{"compound": "Pd6AuH3", "space_group": "P1", "method": "r2SCAN meta-GGA", "interband ε2 (3 eV)": 8.9, "interband ε2 (5 eV)": 4.2}
{"compound": "tetragonal MgF2(100) covered by orthorhombic perovskite NaMgF3(001)", "method": "r2SCAN+rVV10", "work of separation [J/m²]": 1.19, "shortest distance across [Å]": 1.95, "interface dipole [eV]": -1.48}
{"compound": "ordered In0.5Al0.5P", "space_group": "I-42d", "system": "(101)-oriented surface, terminated by a half-occupied layer of P over In, from the bulk band edges", "method": "HSE06 hybrid DFT", "surface ionization energy [eV]": 5.5}
{"compound": "zinc-blende indium monophosphide", "space_group": "F-43m", "system": "S atom occupying a P lattice site (S_P)", "method": "HSE06 hybrid DFT", "remark": "shallow levels aren't counted", "only stable charge [e]": 1}
{"compound": "Ca on AlSb(110)", "method": "r2SCAN with HSE06 band edges", "remark": "this method failed a lab check: a barrier's change between two contacts on one III–V crystal; this method failed a lab check: a barrier's change between two nitrides or other such compounds on Si or Ge", "electron barrier [eV]": 0.63, "hole barrier [eV]": 0.94}
{"compound": "YCuZnP2", "space_group": "P3m1", "method": "r2SCAN meta-GGA", "highest polar longitudinal frequency [cm-1]": 349}
{"compound": "K5USe5", "space_group": "C2/m", "method": "HSE06 hybrid DFT", "calculated least direct gap [eV]": 2.02}
{"compound": "2H-copper indium oxide", "system": "In antisite on the Cu site (In_Cu)", "method": "r2SCAN with HSE06 band edges", "remark": "further charges may be stable", "unpaired electrons (charge +2)": 0.00, "unpaired electrons (charge +1)": 1, "unpaired electrons (charge 0)": 0.00}
{"compound": "B3AlN2As2", "space_group": "Cm", "method": "TM", "volume [Å³/atom]": 11}
{"compound": "ordered Zr0.75Ti0.25N", "space_group": "R-3m", "method": "r2SCAN meta-GGA", "mean Bader charge (Zr) [e]": 1.99, "mean Bader charge (Ti) [e]": 1.80, "mean Bader charge (N) [e]": -1.94}
{"compound": "LuZnSn2", "space_group": "P4/nmm", "method": "PBEsol + SOC", "electron phonon coupling lambda": 0.57, "three lowest branches share of lambda [%]": 39, "superconducting temperature [K]": 1.0, "superconducting temperature anisotropic [K]": 1.1, "superconducting temperature by McMillan's formula [K]": 1.2, "superconducting temperature by Allen and Dynes formula [K]": 1.2}
{"compound": "copper(I) tetrathiomolybdate", "space_group": "P-42m", "system": "Cl atom occupying a S lattice site (Cl_S)", "method": "r2SCAN+rVV10 with HSE06 band edges", "zero phonon line (hole capture at charge 0) [eV]": 1.02, "relaxation energy (hole capture at charge 0) [eV]": 0.12, "mean phonon energy (hole capture at charge 0) [meV]": 34, "emission peak if radiative (hole capture at charge 0) [eV]": 0.90, "emission width at 300 K (hole capture at charge 0) [eV]": 0.20}
{"compound": "cubic potassium metatantalate", "method": "PBE0", "Debye temperature [K]": 625, "measured": "Debye temperature = 594 K (cubic perovskite, from elastic constants, low-temperature limit)"}
{"compound": "CaMg3(CO3)4", "space_group": "R32", "system": "F on O's site, site 9e at 0.86 0 0.5, in the growth that favours it most", "method": "r2SCAN with HSE06 band edges", "formation energy with Fermi level at valence band top (charge +1) [eV]": -1.06, "formation energy with Fermi level at valence band top (charge 0) [eV]": 2.75, "formation energy with Fermi level at valence band top (charge -1) [eV]": 7.08}
{"compound": "C10H12As2Cl4O2S2", "space_group": "P2_1/c", "method": "r2SCAN+rVV10", "electrons per atom (filled shells, C 2p)": 2.8, "band centre from the valence band top (filled shells, C 2p) [eV]": -5.46, "electrons per atom (filled shells, H 1s)": 0.7, "band centre from the valence band top (filled shells, H 1s) [eV]": -5.75, "electrons per atom (filled shells, As 4s)": 1.8, "band centre from the valence band top (filled shells, As 4s) [eV]": -10.33}
{"compound": "ordered Mg0.2Cd0.8O", "space_group": "I-4", "method": "r2SCAN meta-GGA", "mean electronic permittivity": 5.20, "mean static permittivity": 10.0, "mean polar phonon [meV]": 57, "mean phonon [meV]": 35}
{"compound": "Y2Cu4ZnSi3", "space_group": "P-4m2", "method": "r2SCAN meta-GGA", "states at the Fermi level per eV per atom of its element (Y 4d)": 0.57, "states at the Fermi level per eV per atom of its element (Cu 3d)": 0.10, "states at the Fermi level per eV per atom of its element (Zn 3d)": 0.010, "states at the Fermi level per eV per atom of its element (Si 3p)": 0.29}
{"compound": "non-crystalline Hf16.67Si16.67O66.67", "system": "Pt at an interstitial site (Pt_i), mean over sites", "method": "HSE06 hybrid DFT", "remark": "this method missed its lab check; a learned potential made the glass; often inside a band", "vertical level above valence band (charge +2 to +3) [eV]": -0.71, "vertical level below conduction band (charge +2 to +3) [eV]": 6.66}
{"compound": "orthorhombic BaCu2S2", "system": "hole carriers", "method": "r2SCAN + SOC", "Seebeck coefficient at 600 K (doping 1e+18 per cm³) [μV/K]": 592, "Seebeck coefficient at 600 K (doping 1e+19 per cm³) [μV/K]": 395, "Seebeck coefficient at 600 K (doping 1e+20 per cm³) [μV/K]": 210, "Seebeck coefficient at 600 K (doping 1e+21 per cm³) [μV/K]": 94}
{"compound": "ordered Mg0.5Zn0.5Se0.5S0.5", "space_group": "P3m1", "method": "r2SCAN meta-GGA", "spontaneous polarisation [μC/cm²]": 58.6, "switching barrier upper bound [meV/atom]": 135, "polar well depth upper bound [meV/atom]": 135, "ideal switching field upper bound [MV/cm]": 40.6, "non-polar reference's energy above the crystal [meV/atom]": 135}
{"compound": "Mg12In5Ga2", "space_group": "C2/m", "method": "r2SCAN meta-GGA", "states at the Fermi level [per eV per atom]": 0.33}
{"compound": "Ga4AlSb5", "space_group": "Cm", "system": "+0.75% uniaxial strain along [0001]", "method": "r2SCAN meta-GGA", "lattice constant a [Å]": 7.520, "lattice constant b [Å]": 4.341, "lattice constant c [Å]": 18.02, "density [g/cm³]": 5.213, "mean distance to the nearest neighbour [Å]": 2.662, "shortest distance from Ga to its first shell of neighbours [Å]": 2.661}
{"compound": "Ca2PdPtH8", "space_group": "C2/m", "method": "AM05", "remark": "doubtful", "mean electron effective mass [m_e]": 0.27}
{"compound": "rock-salt hafnium(III) nitride", "space_group": "Fm-3m", "method": "DFT (PBEsol)", "shear modulus [GPa]": 165, "Young's modulus [GPa]": 416, "measured": "shear modulus = 174 GPa (rock salt), Young's modulus = 420 GPa (ceramic, 298 K, 5% porosity)"}
{"compound": "Cr(NH3)F3", "space_group": "Aem2", "method": "r2SCAN+U+rVV10", "hole density of states mass [m_e]": 11, "effective density of valence states at 300 K [per cm³]": 9.1e+20, "distance to the next valence band of its spin [eV]": 0.02}
{"compound": "Sc8RuIr2", "space_group": "C2/m", "method": "r2SCAN meta-GGA", "mean Bader basin volume (Sc) [Å³]": 13.0, "mean Bader basin volume (Ru) [Å³]": 41.4, "mean Bader basin volume (Ir) [Å³]": 38.5}
{"compound": "C5H6O2", "space_group": "P2_12_12_1", "method": "r2SCAN+rVV10", "formation energy [eV/atom]": -0.3}
{"compound": "Sb2TeS2", "space_group": "R-3m", "method": "r2SCAN + SOC", "remark": "The undoped crystal's own electrons and holes change the coefficient by 10 μV/K or more up to 10¹⁸ per cm³ at 600 K and up to 10¹⁹ at 900 K, and the second set's often at heavier doping and lower temperature too. Those values, of which some even have their sign reversed, hang on the gap, and on giving electrons and holes the same relaxation time. r2SCAN usually makes a gap too narrow. HSE06 gives these bands a gap of 1.08 eV", "undoped conductivity over relaxation time (a, 600 K) [×10¹⁸ per Ω m s]": 0.0082, "undoped conductivity over relaxation time (a, 900 K) [×10¹⁸ per Ω m s]": 0.21, "undoped conductivity over relaxation time (c, 600 K) [×10¹⁸ per Ω m s]": 0.0037, "undoped conductivity over relaxation time (c, 900 K) [×10¹⁸ per Ω m s]": 0.092}
{"compound": "non-crystalline 55.2ZnO·40.6SnO2·4.2Ga2O3", "method": "r2SCAN+rVV10", "remark": "a learned potential made the glass; this method failed its lab check; its conductivities tend to be low", "Allen-Feldman thermal conductivity (600 K) [W/(m K)]": 0.940}
{"compound": "GePb8C3", "space_group": "P3m1", "system": "-0.5% biaxial strain in the (0001) plane", "method": "r2SCAN+rVV10", "volume [Å³/atom]": 26}
{"compound": "Na2NiH5", "space_group": "P4/mmm", "method": "r2SCAN meta-GGA", "volume [Å³/atom]": 10}
{"compound": "KTlGeS3", "space_group": "C2/m", "method": "r2SCAN+rVV10 shifted to the HSE06 gap", "refractive index at long wavelengths": 2.32, "electronic permittivity": 5.37, "refractive index at 589 nm": 2.47, "birefringence at long wavelengths": 0.159, "birefringence at 589 nm": 0.188, "onset of direct absorption at 1 per μm [eV]": 2.99}